DFT results

PrRh3B2 (P6/mmm) by r2SCAN meta-GGA => λ 0.83, percentage of the electron-phonon coupling constant λ from the three lowest branches 42 %, SC transition temperature with 4f magnetism ignored 6.5 K, anisotropic-gap critical temperature with the 4f electrons treated as non-magnetic 8.0 K, superconducting transition temperature from the McMillan equation without 4f moments 7.1 K, Allen-Dynes superconducting critical temperature in the absence of 4f moments 7.4 K
K2W(O2)4 (R-3c) by r2SCAN meta-GGA => electron DOS mass mde 19 mₑ, Nc at 300 K 2.1e+21 cm⁻³, energy offset of the second conduction band from the first 0.00 eV, density of states effective mass of holes 29 mₑ, effective DOS Nv (T = 300 K) 4e+21 cm⁻³, energy separation between the two highest valence bands 0.00 eV
CdSbP (C2) by HSE06 hybrid DFT => calculated bandgap energy 0.71 eV
GaCo5B2 (Immm, #71) by r2SCAN meta-GGA => fractional change in magnetic moment per fractional change in volume 1.16, B 205 GPa
L12 GaFe3 (Pm-3m, #221), biaxial ε∥ = -2%, (001) plane by r2SCAN meta-GGA => density ρ 8.247 g/cc, mean nearest-neighbor separation 2.523 angstrom, shortest Fe–neighbor distance in the first coordination shell 2.523 angstrom, first-shell Fe bond distance (max.) 2.589 angstrom, strain perpendicular to the (001) plane 3.050 %
copper (Fm-3m, #225) by r²SCAN+rVV10 => density ρ 9.34 g/cc, energy above the lowest-energy combination of other phases 0 meV per atom, crystal binding energy relative to isolated atoms 4.13 eV atom⁻¹, Fermi-level density of states 0.28 per eV per atom [expt.: density 8.9 g/cm³ (fcc, 298 K), cohesive energy 339 kJ/mol, or 3.51 eV per atom (heat of atomization)]
alpha-TiNBr (Pmmn) by DFT-LDA => calculated minimum direct energy gap 0.449 eV
Hf2As (Pnma) by r2SCAN meta-GGA => D(EF) 0.50 per eV per atom
Pt2AgCu5 (P4/mmm) by EAM (force field) => lowest zone-center optical phonon frequency (negative if imaginary) 81.58 cm-1
Sb2S3 (Pnma) by HSE06+D3 => calculated lowest direct bandgap 1.68 eV, calculated band gap including spin-orbit coupling 1.59 eV, density ρ 4.91 g/cc, energy above the lowest-energy combination of other phases -82 meV per atom [expt.: smallest direct gap 1.72 eV (single crystal, direct, optical absorption), band gap 1.7 eV (0 K), density 4.63 g/cm³ (stibnite, calculated from X-ray cell)]
ScAlB2O6 (R-3, #148) by r2SCAN meta-GGA => average Sc Bader charge 2.19 e, average Al Bader charge 2.61 e, average B Bader charge 2.43 e, average O Bader charge -1.61 e
Mo2Ta2O11 (C2/m, #12) by r2SCAN meta-GGA => compression modulus 62 GPa
Sc6Ge2SbTe3 (C2/m, #12) by r2SCAN meta-GGA => VLT (10 nm film) 35 %, hyperbolic spectral bandwidth Δ(ħω) 0.00 eV, mean ε2 over 800–2500 nm (interband only, no Drude term) 7.7
GaAgSiS4 (I-4, #82), point defect Ga_Ag, in the growth limit that most favours this defect by r²SCAN with HSE06 band edges => defect formation energy at the valence band maximum (q = -4) 15.54 eV
AuBaSb (P-6m2, #187) by r²SCAN+rVV10 => magnitude of e²qQ/h at the Sb site 326 MHz, highest Sb NQR frequency 97.8 MHz
Al4InP4Sb (I-4) by HISS => calculated bandgap energy 2.43 eV
SnCs2IBrCl2 (I4mm, #107) by r²SCAN+rVV10 => centroid of the occupied I 5p PDOS (E_VBM = 0) -2.17 eV, number of electrons in occupied 4p states per Br atom 5.6, centroid of the occupied Br 4p PDOS (E_VBM = 0) -2.73 eV, number of electrons in occupied 3p states per Cl atom 5.6, centroid of the occupied Cl 3p PDOS (E_VBM = 0) -3.92 eV
BN (Fmm2) by r²SCAN+rVV10 => ⟨V_Bader⟩(B) 1.9 Å3, ⟨V_Bader⟩(N) 15.9 Å3
RhMn2B2 (Cmmm, #65) by MACE-MPA-0 (machine-learned potential) (remark: doubtful: it relaxed to a cell whose proportions differ from the given one's by over 8%; without LO-TO splitting) => ω_max(Γ) 868 cm-1
RhIrSrO6 (P-31c, #163) by TASK => electronic density of states near the Fermi level (within about 0.4 eV) 0.516 states/eV per atom, spin polarization P close to the Fermi level 26.28 %, maximum spin magnetic moment on a single atom 1.006 μB
lanthanum diarsenide (P21/c, #14), point defect Si_As, 4e site, x = 0.28, y = 0.62, z = 0.45, in the growth limit that most favours the defect by r²SCAN+rVV10 with HSE06 band edges => defect formation energy with EF halfway between the VBM and CBM 1.35 eV
Re(0001)/Zr-terminated orthorhombic perovskite-type SrZrO3(101) interface by r²SCAN+rVV10 => film–substrate separation 2.20 angstrom
amorphous Si0.92Zr0.08O1.53N0.313 by r²SCAN+rVV10 (remark: a learned potential made the glass) => κ_min (Cahill-Pohl, 300 K) 1.2 W m-1 K-1, Cahill-Pohl minimum thermal conductivity at high temperature 1.4 W m-1 K-1, longitudinal elastic wave speed 6.65 km s⁻¹, shear-wave velocity VS 3.87 km s⁻¹
Ti2HfSc3N6 (C2/m, #12) by r2SCAN meta-GGA => VLT (10 nm film) 76 %, hyperbolic spectral bandwidth Δ(ħω) 0.00 eV, mean ε2 over 800–2500 nm (interband only, no Drude term) 5.8
Co4ZrSi2 (P42/mnm, #136) by r2SCAN meta-GGA => perceptual lightness L* 82, colour parameter a* -4, colour coordinate b* 8, C* (CIELAB color) 9
Ga2Zn2O5 (R3m, #160) by r2SCAN meta-GGA => ratio of bulk modulus to shear modulus 3.47, longitudinal sound velocity vL 6.55 km s⁻¹, transverse wave speed cT 2.99 km s⁻¹, average acoustic velocity 3.37 km s⁻¹, TD 453 K, κ_min 1.4 W m-1 K-1
NiHf2Si (P21/m, #11) by r2SCAN meta-GGA => small-sphere absorption in water over the 400–700 nm range 19 μm²/μm³, small-sphere absorption in water over the 700–1350 nm range 6.4 μm²/μm³
Sc2NbSb (Ama2) by GGA-PBEsol => electronic density of states near the Fermi level (within about 0.2 eV) 1.089 states/eV per atom
BaCaZnP2 (Cmc21), Li on Ca's site, in the growth that favours it most by r²SCAN+rVV10 with HSE06 band edges => defect formation energy with EF halfway between the VBM and CBM 0.54 eV
SrZn2Al6 (P4/mmm) by r2SCAN meta-GGA => formation energy per atom -0.13 eV atom⁻¹
Ga2InTe3 (C2/m, #12), ultrathin sheet, 1-layer by PET-OMAD-S+D3(BJ) (machine-learned potential) => cleavage energy Ecl 0.50 J/m²
Na3CrF6 (P21/c) by r²SCAN+U => saturation magnetisation μ_0M_s 0.29 T